{"compound": "CoAgGe2", "space_group": "Pmn21", "method": "PET-OMat-S (machine-learned potential)", "volume of the unit cell [Å³]": 135.0, "number of atoms in the cell": 8}
{"compound": "rhombohedral LaAgO2", "space_group": "R-3m, rhombohedral", "method": "GGA-PBE", "volume of the conventional unit cell (hexagonal axes) [Å³]": 237.4, "number of formula units Z": 3, "volume per atom [Å³]": 19.79}
{"compound": "InBP2", "space_group": "P-3m1", "method": "rVV10", "volume of the conventional unit cell [Å³]": 145.9, "number of atoms in the cell": 8}
{"compound": "wurtzite ZnO", "method": "SevenNet-l3i5 (machine-learned potential)", "cell volume [Å³]": 49.66, "number of formula units Z": 2, "volume per atom [Å³]": 12.42}
{"compound": "tetragonal CaMoSe4", "space_group": "I4_1/a, tetragonal", "method": "PET-MAD-S 1.6 (machine-learned potential)", "unit cell volume [Å³]": 652.6, "number of formula units Z": 4}
{"compound": "Au2NiAg3In2", "space_group": "C222", "method": "r²SCAN", "conventional cell volume (Z = 2) [Å³]": 277.5, "volume per atom [Å³]": 17.34}
{"compound": "monoclinic MnFeO2", "space_group": "Cc, monoclinic", "method": "r²SCAN", "volume of the unit cell [Å³]": 191.5, "number of atoms in the cell": 16, "volume per atom [Å³]": 11.97}
{"compound": "trigonal TiPI", "space_group": "P3m1, trigonal", "method": "vdW-DF2", "cell volume (3 atoms) [Å³]": 84.32, "volume per atom [Å³]": 28.11}
{"compound": "Mg2C3", "space_group": "C2/m", "method": "GGA-PBEsol", "unit cell volume [Å³]": 107.7, "number of formula units Z": 2, "volume per atom [Å³]": 10.77}
{"compound": "Ni5O8", "space_group": "Imm2", "method": "r2SCAN+U", "cell volume (26 atoms) [Å³]": 261.8}
{"compound": "orthorhombic Ac3Cu4Si4", "space_group": "Immm, orthorhombic", "method": "r²SCAN", "volume of the unit cell [Å³]": 460.2, "number of formula units Z": 2}
{"compound": "geikielite (MgTiO3)", "method": "LDA", "conventional cell volume (hexagonal axes, 30 atoms) [Å³]": 297.2, "volume per atom [Å³]": 9.906}
{"compound": "rhombohedral HfTi2Tl2C2", "space_group": "R-3m, rhombohedral", "method": "r²SCAN", "volume of the conventional unit cell (hexagonal axes, Z = 3) [Å³]": 339.4}
{"compound": "Bi2FeGaO6", "space_group": "Pc", "method": "r2SCAN+U", "cell volume [Å³]": 247.4, "number of atoms in the cell": 20}
{"compound": "triclinic YIn24Al7N32", "space_group": "P1, triclinic", "method": "r2SCANh", "unit cell volume (Z = 1) [Å³]": 913.3}
{"compound": "Li3Al2As2", "space_group": "C2/m", "method": "GGA-PBE", "conventional cell volume [Å³]": 302.1, "number of atoms in the cell": 14, "volume per atom [Å³]": 21.58}
{"compound": "monoclinic Ca3Al2As4", "space_group": "C2/c, monoclinic", "method": "LDA", "cell volume (36 atoms) [Å³]": 826.5, "volume per atom [Å³]": 22.96}
{"compound": "Sc5MgIr4", "space_group": "P4/mmm", "method": "r²SCAN", "cell volume V (Z = 1) [Å³]": 178.7}
{"compound": "triclinic AuSbF6", "space_group": "P-1, triclinic", "method": "r2SCAN+rVV10", "unit-cell volume [Å³]": 119.1, "number of atoms in the cell": 8}
{"compound": "orthorhombic Rb2Cu2ZrTe4", "space_group": "C222, orthorhombic", "method": "r2SCAN+rVV10", "unit cell volume [Å³]": 562.0, "number of atoms in the cell": 18}
{"compound": "orthorhombic Hf3NbO8", "space_group": "Pmm2, orthorhombic", "method": "GGA-PBEsol", "volume of the unit cell (Z = 1) [Å³]": 128.1}
{"compound": "orthorhombic Hf3ZrN4", "space_group": "Pmm2, orthorhombic", "method": "r2SCAN+rVV10", "cell volume [Å³]": 92.75, "number of formula units Z": 1}
{"compound": "rhombohedral SrCa2Ga4O9", "space_group": "R32, rhombohedral", "method": "r²SCAN", "cell volume V (hexagonal axes) [Å³]": 559.4, "number of formula units Z": 3}
{"compound": "rhombohedral PbGeCSi", "space_group": "R3m, rhombohedral", "method": "GGA-PBE", "cell volume (hexagonal axes, Z = 3) [Å³]": 245.9}